First-principles data

1. AlCu₃La₂Pd₃ in P1, #1: PBEsol (remark: doubtful: the cell and its end members may not have kept one structure) mixing energy relative to La₂Pd₆Al and La₂Cu₆Al in the P-3m1 structure -2.396 meV per atom